First-principles data

Q: What does r²SCAN give for monoclinic Bi1 Pd2 Pt4 in C2/m, monoclinic?
A: The energy above the convex hull is 47 meV atom⁻¹, the atomisation energy per atom is 4.81 eV per atom, the density of states at the Fermi energy is 0.83 per eV per atom, the band value of the electronic specific heat coefficient is 13.65 mJ/(mol K²), the mass per unit volume is 17.35 g/cm3 and the SOC-corrected formation energy is -0.023 eV per atom.